formula, symmetry, system, functional, remark, result
α-Al₂O₃, R3̄c, nearest-neighbor Ge(Al)–Zn(Al) pair, PBE0, -, binding energy of the complex (positive = bound) for Ge(Al)[1+] + Zn(Al)[1+] → (Ge(Al)–Zn(Al))[2+] -0.36 eV; binding energy of the complex (positive = bound) for Ge(Al)[1+] + Zn(Al)[0] → (Ge(Al)–Zn(Al))[1+] 0.10 eV; binding energy of the complex (positive = bound) for Ge(Al)[1+] + Zn(Al)[1−] → (Ge(Al)–Zn(Al))[0] 0.68 eV; binding energy of the complex (positive = bound) for Ge(Al)[1−] + Zn(Al)[1−] → (Ge(Al)–Zn(Al))[2−] -0.37 eV
rutile GeO₂, P4₂/mnm, nearest-neighbor F(O)–V(Ge) pair, PBE0, F_O–v_Ge(+1) can rearrange into a lower defect; the host may rearrange around F_O–v_Ge(+1); F_O–v_Ge can rearrange into a lower defect; v_Ge(0) can rearrange into a lower defect; the host may rearrange around v_Ge(0); v_Ge can rearrange into a lower defect, binding energy of the complex (positive = bound) for F(O)[1+] + V(Ge)[0] → (F(O)–V(Ge))[1+] 1.33 eV
rutile SnO₂, P4₂/mnm, nearest-neighbor Zn(Sn)–Zn(Sn) pair, r²SCAN, Zn_Sn–Zn_Sn(-4) may not be converged, binding energy of the complex (positive = bound) for Zn(Sn)[2−] + Zn(Sn)[2−] → (Zn(Sn)–Zn(Sn))[4−] -1.51 eV
4H-SiC, P6₃mc, nearest-neighbor Mg(Si)–Fᵢ pair, HSE06, -, binding energy of the complex (positive = bound) for Mg(Si)[0] + Fᵢ[1+] → (Mg(Si)–Fᵢ)[1+] 2.00 eV; binding energy of the complex (positive = bound) for Mg(Si)[1−] + Fᵢ[1+] → (Mg(Si)–Fᵢ)[0] 2.23 eV; binding energy of the complex (positive = bound) for Mg(Si)[2−] + Fᵢ[1+] → (Mg(Si)–Fᵢ)[1−] 2.29 eV; binding energy of the complex (positive = bound) for Mg(Si)[2−] + Fᵢ[1−] → (Mg(Si)–Fᵢ)[3−] -0.45 eV
ZnO, -, nearest-neighbor F(O)–Ga(Zn) pair, HSE06, -, binding energy of the complex (positive = bound) for F(O)[1+] + Ga(Zn)[1+] → (F(O)–Ga(Zn))[2+] -0.90 eV
β-Ga₂O₃, C2/m, nearest-neighbor C(O)–Liᵢ pair, PBE0, the host may rearrange around C_O–Li_i(+4), binding energy of the complex (positive = bound) for C(O)[3+] + Liᵢ[1+] → (C(O)–Liᵢ)[4+] -0.90 eV
bixbyite In₂O₃, -, nearest-neighbor F(O)–Zr(In) pair, HSE06, -, "binding energy of the complex (positive = bound) for Fermi level at the host's own trapped hole's level -0.47 eV; binding energy of the complex (positive = bound) for E_F = E_v + E_g/2 -0.47 eV; binding energy of the complex (positive = bound) for n-type limit, E_F = E_c -0.47 eV; binding energy of the complex (positive = bound) for neutral defects -0.47 eV"
HfSiO4, I41/amd, Ti on Hf's site next to a vacancy of Hf, HSE06, Ti_Hf–v_Hf(-5) may not be converged; v_Hf(-4) may not be converged, binding energy of the complex (positive = bound) for Ti(Hf)[1−] + V(Hf)[4−] → (Ti(Hf)–V(Hf))[5−] -1.20 eV